According to DFT (r2SCAN), Ca<sub>2</sub>Pt<sub>2</sub>Sb in C2/c has a bare Drude plasma energy of 3.06 eV, a smallest principal Drude plasma energy ħω_p of 1.91 eV, a lowest volume plasmon energy E<sub>p</sub> of 11.95 eV, a solar energy absorption of an opaque layer of 51 %, a VLT (10 nm film) of 31 % and a hyperbolic bandwidth of 0.09 eV. At the hybrid DFT (HSE06) level, hole carriers in Cs3TbF6 in #225 shows a thermoelectric power (TEP) at 600 K with doping of 1e+18 per cubic centimetre of 858 μV K⁻¹, a thermoelectric power (TEP) at 600 K with doping of 1e+19 per cubic centimetre of 660 μV K⁻¹, a thermoelectric power (TEP) at 600 K with doping of 1e+20 per cubic centimetre of 461 μV K⁻¹ and a thermoelectric power (TEP) at 600 K with doping of 1e+21 per cubic centimetre of 260 μV K⁻¹. At the PET-OMat-S (machine-learned potential) level, Fe<sub>7</sub>Sn in I4/mmm shows a mean atomic volume of 12.6 Å^3/atom. According to hybrid DFT (HSE06), Ag<sub>2</sub>HgSnSTe<sub>3</sub> in Cm has a calculated band gap E<sub>g</sub> of 0.42 eV.